With PBEsol, we obtain for Fr2PdF5 in P4/mmm a cell volume (Z = 1) of 180.5 Å³.